[r2SCAN+rVV10] Pd1 Sb2 Th6 [P-62m, no. 189]: energy above the ground-state hull = 0.0 meV atom⁻¹, cohesive energy of the solid = 6.02 eV/atom, DOS(E_F) = 0.95 per eV per atom, Sommerfeld parameter γ from the bare DOS at E_F = 20.16 mJ/(mol K²), volumetric mass density = 11.07 g/cc, formation enthalpy with spin-orbit coupling = -0.677 eV/atom
[r2SCAN] Ca2 Pd1 Sn1 [Amm2, no. 38]: energy above the ground-state hull = 128 meV atom⁻¹, cohesive energy of the solid = 3.55 eV/atom, DOS(E_F) = 0.53 per eV per atom, Sommerfeld parameter γ from the bare DOS at E_F = 5.04 mJ/(mol K²), volumetric mass density = 4.57 g/cc, formation enthalpy with spin-orbit coupling = -0.668 eV/atom